pyroxene-type BiGaO<sub>3</sub>, -1.2% uniaxial strain along [001] / r²SCAN+D4 / static k value 24.3
BaPdTe in I41md / hybrid DFT (HSE06) / theoretical E<sub>g</sub>^dir 1.019 eV / directionally averaged hole effective mass (harmonic mean) 0.329 m₀
I<sub>4</sub>NaPa in #12 / r²SCAN+rVV10 / theoretical E<sub>g</sub>^dir 0.68 eV / theoretical E<sub>g</sub> (with SOC) 0.51 eV
CuInTe<sub>2</sub>(110)/AlSb(110) heterojunction / r²SCAN+rVV10 with dielectric-dependent hybrid r²SCAN band edges (remark: this method missed its lab check) / CBO (film − the substrate) -0.74 eV
IrS<sub>2</sub> in #62, Ir–S antisite pair, charge: 0 / DFT (r2SCAN) / total energy change on exchanging the positions of two nearby atoms 4.39 eV
BRh<sub>4</sub>Si in #15 / DFT (r2SCAN) / average volume per atom 13.2 Å³ per atom
BaInPdZn in #160 / hybrid DFT (HSE06) / DOS within ~0.2 eV of E<sub>F</sub> 0.467 states/eV per atom / mean magnitude of the group velocity on the Fermi surface 5.554 10⁵ m/s
CaHfN<sub>2</sub> in #74, C2/m order / DFT-PBEsol / DOS within ~0.4 eV of E<sub>F</sub> 0.115 states/eV per atom / energy relative to the R-3m ordering 154.0 meV per atom